{"formula": "ordered Cd0.5Zn0.5Te", "sg": "P-4m2, No. 115", "xc": "r2SCAN+rVV10", "phonon contribution to the entropy (T = 50 K) [J/(mol K)]": 17.2, "phonon contribution to the entropy (T = 100 K) [J/(mol K)]": 39.2, "phonon contribution to the entropy (T = 200 K) [J/(mol K)]": 69.2, "phonon contribution to the entropy (T = 298 K) [J/(mol K)]": 88.4, "phonon contribution to the entropy (T = 600 K) [J/(mol K)]": 122.6, "phonon contribution to the entropy (T = 1000 K) [J/(mol K)]": 148.0}
{"formula": "TiBr2", "sg": "P-3m1, No. 164", "measured": "standard entropy = 120 J/(mol K) (298 K)", "xc": "r2SCAN+U+rVV10", "phonon contribution to the entropy (T = 50 K) [J/(mol K)]": 16.2, "phonon contribution to the entropy (T = 100 K) [J/(mol K)]": 45.0, "phonon contribution to the entropy (T = 200 K) [J/(mol K)]": 87.6, "phonon contribution to the entropy (T = 298 K) [J/(mol K)]": 115.5, "phonon contribution to the entropy (T = 600 K) [J/(mol K)]": 166.5, "phonon contribution to the entropy (T = 1000 K) [J/(mol K)]": 204.6}
{"formula": "Cs2(N3)Br", "sg": "P4/mbm, No. 127", "xc": "r2SCAN+rVV10", "phonon contribution to the entropy (T = 50 K) [J/(mol K)]": 51.0, "phonon contribution to the entropy (T = 100 K) [J/(mol K)]": 111.0, "phonon contribution to the entropy (T = 200 K) [J/(mol K)]": 185.4, "phonon contribution to the entropy (T = 298 K) [J/(mol K)]": 232.8, "phonon contribution to the entropy (T = 600 K) [J/(mol K)]": 322.8, "phonon contribution to the entropy (T = 1000 K) [J/(mol K)]": 393.6}
{"formula": "gibbsite (Al(OH)3)", "measured": "standard entropy = 68.44 J/(mol K) (gibbsite, 298.15 K, adiabatic calorimetry and DSC)", "xc": "r2SCAN+rVV10", "phonon contribution to the entropy (T = 50 K) [J/(mol K)]": 2.1, "phonon contribution to the entropy (T = 100 K) [J/(mol K)]": 9.8, "phonon contribution to the entropy (T = 200 K) [J/(mol K)]": 35.7, "phonon contribution to the entropy (T = 298 K) [J/(mol K)]": 63.7, "phonon contribution to the entropy (T = 600 K) [J/(mol K)]": 138.6, "phonon contribution to the entropy (T = 1000 K) [J/(mol K)]": 207.9}
{"formula": "Ba3Fe2WO9", "sg": "P6_3mc, No. 186", "xc": "r2SCAN+U", "phonon contribution to the entropy (T = 50 K) [J/(mol K)]": 32, "phonon contribution to the entropy (T = 100 K) [J/(mol K)]": 105, "phonon contribution to the entropy (T = 200 K) [J/(mol K)]": 248, "phonon contribution to the entropy (T = 298 K) [J/(mol K)]": 360, "phonon contribution to the entropy (T = 600 K) [J/(mol K)]": 591, "phonon contribution to the entropy (T = 1000 K) [J/(mol K)]": 776}
{"formula": "CdVO3Cl", "sg": "Pnma, No. 62", "xc": "r2SCAN", "phonon contribution to the entropy (T = 50 K) [J/(mol K)]": 16.8, "phonon contribution to the entropy (T = 100 K) [J/(mol K)]": 49.2, "phonon contribution to the entropy (T = 200 K) [J/(mol K)]": 106.8, "phonon contribution to the entropy (T = 298 K) [J/(mol K)]": 150.6, "phonon contribution to the entropy (T = 600 K) [J/(mol K)]": 241.2, "phonon contribution to the entropy (T = 1000 K) [J/(mol K)]": 314.4}
{"formula": "SrAg2SnSe2S2", "sg": "C2, No. 5", "xc": "r2SCAN+rVV10", "phonon contribution to the entropy (T = 50 K) [J/(mol K)]": 66.4, "phonon contribution to the entropy (T = 100 K) [J/(mol K)]": 148.8, "phonon contribution to the entropy (T = 200 K) [J/(mol K)]": 263.2, "phonon contribution to the entropy (T = 298 K) [J/(mol K)]": 336.8, "phonon contribution to the entropy (T = 600 K) [J/(mol K)]": 472.8, "phonon contribution to the entropy (T = 1000 K) [J/(mol K)]": 573.6}
{"formula": "NaSH", "sg": "P2_1/m, No. 11", "measured": "NaSH (R-3m): standard entropy = 82.8 J/(mol K) (298.15 K)", "xc": "r2SCAN", "phonon contribution to the entropy (T = 50 K) [J/(mol K)]": 8.7, "phonon contribution to the entropy (T = 100 K) [J/(mol K)]": 28.5, "phonon contribution to the entropy (T = 200 K) [J/(mol K)]": 60.6, "phonon contribution to the entropy (T = 298 K) [J/(mol K)]": 83.4, "phonon contribution to the entropy (T = 600 K) [J/(mol K)]": 127.5, "phonon contribution to the entropy (T = 1000 K) [J/(mol K)]": 161.7}
{"formula": "AgInGeS4", "sg": "I-4, No. 82", "xc": "r2SCAN+rVV10", "phonon contribution to the entropy (T = 50 K) [J/(mol K)]": 39.2, "phonon contribution to the entropy (T = 100 K) [J/(mol K)]": 91.0, "phonon contribution to the entropy (T = 200 K) [J/(mol K)]": 174.3, "phonon contribution to the entropy (T = 298 K) [J/(mol K)]": 234.5, "phonon contribution to the entropy (T = 600 K) [J/(mol K)]": 350.0, "phonon contribution to the entropy (T = 1000 K) [J/(mol K)]": 437.5}
{"formula": "IrSb3S6", "sg": "P2_1/m, No. 11", "xc": "r2SCAN+rVV10", "phonon contribution to the entropy (T = 50 K) [J/(mol K)]": 45, "phonon contribution to the entropy (T = 100 K) [J/(mol K)]": 114, "phonon contribution to the entropy (T = 200 K) [J/(mol K)]": 235, "phonon contribution to the entropy (T = 298 K) [J/(mol K)]": 322, "phonon contribution to the entropy (T = 600 K) [J/(mol K)]": 488, "phonon contribution to the entropy (T = 1000 K) [J/(mol K)]": 614}
{"formula": "L10 NiCu", "xc": "r2SCAN", "phonon contribution to the entropy (T = 50 K) [J/(mol K)]": 3.0, "phonon contribution to the entropy (T = 100 K) [J/(mol K)]": 15.4, "phonon contribution to the entropy (T = 200 K) [J/(mol K)]": 40.2, "phonon contribution to the entropy (T = 298 K) [J/(mol K)]": 57.8, "phonon contribution to the entropy (T = 600 K) [J/(mol K)]": 91.4, "phonon contribution to the entropy (T = 1000 K) [J/(mol K)]": 116.6}
{"formula": "BaSrZnN2", "sg": "I4mm, No. 107", "xc": "r2SCAN", "phonon contribution to the entropy (T = 50 K) [J/(mol K)]": 19.0, "phonon contribution to the entropy (T = 100 K) [J/(mol K)]": 57.5, "phonon contribution to the entropy (T = 200 K) [J/(mol K)]": 118.0, "phonon contribution to the entropy (T = 298 K) [J/(mol K)]": 159.5, "phonon contribution to the entropy (T = 600 K) [J/(mol K)]": 240.5, "phonon contribution to the entropy (T = 1000 K) [J/(mol K)]": 302.5}
{"formula": "K3MoO(SH)S3", "sg": "Pmn21", "xc": "r2SCAN+rVV10", "phonon contribution to the entropy (T = 50 K) [J/(mol K)]": 44, "phonon contribution to the entropy (T = 100 K) [J/(mol K)]": 121, "phonon contribution to the entropy (T = 200 K) [J/(mol K)]": 239, "phonon contribution to the entropy (T = 298 K) [J/(mol K)]": 321, "phonon contribution to the entropy (T = 600 K) [J/(mol K)]": 478, "phonon contribution to the entropy (T = 1000 K) [J/(mol K)]": 600}
{"formula": "Sr2PbZrO6", "sg": "P2_1/c, No. 14", "xc": "r2SCAN", "phonon contribution to the entropy (T = 50 K) [J/(mol K)]": 18, "phonon contribution to the entropy (T = 100 K) [J/(mol K)]": 68, "phonon contribution to the entropy (T = 200 K) [J/(mol K)]": 166, "phonon contribution to the entropy (T = 298 K) [J/(mol K)]": 243, "phonon contribution to the entropy (T = 600 K) [J/(mol K)]": 400, "phonon contribution to the entropy (T = 1000 K) [J/(mol K)]": 524}
{"formula": "MnSbSe4", "sg": "C2/m, No. 12", "xc": "r2SCAN+rVV10", "phonon contribution to the entropy (T = 50 K) [J/(mol K)]": 27.6, "phonon contribution to the entropy (T = 100 K) [J/(mol K)]": 81.6, "phonon contribution to the entropy (T = 200 K) [J/(mol K)]": 165.6, "phonon contribution to the entropy (T = 298 K) [J/(mol K)]": 221.4, "phonon contribution to the entropy (T = 600 K) [J/(mol K)]": 323.4, "phonon contribution to the entropy (T = 1000 K) [J/(mol K)]": 399.6}
{"formula": "YAuGeS3", "sg": "Pnma, No. 62", "xc": "r2SCAN", "phonon contribution to the entropy (T = 50 K) [J/(mol K)]": 37.2, "phonon contribution to the entropy (T = 100 K) [J/(mol K)]": 87.6, "phonon contribution to the entropy (T = 200 K) [J/(mol K)]": 165.6, "phonon contribution to the entropy (T = 298 K) [J/(mol K)]": 219.0, "phonon contribution to the entropy (T = 600 K) [J/(mol K)]": 319.8, "phonon contribution to the entropy (T = 1000 K) [J/(mol K)]": 395.4}